Calculated properties

Formula, Symmetry, Theory, Result
ZnMn2Se4, Fd-3m, PBEsol, "electron phonon coupling lambda (carriers by spin, minority) 0.37; transport electron phonon coupling (carriers by spin, minority) 0.39"
half-Heusler MgNiBi, F-43m, PBEsol + spin-orbit coupling, electron phonon coupling lambda 0.27; three lowest branches share of lambda 44 %; superconducting temperature 0.00 K; superconducting temperature anisotropic 0.00 K; Sommerfeld coefficient with phonon enhancement 4.2 mJ/(K² mol of formula units); states of both spins at Fermi level 0.47 per eV per atom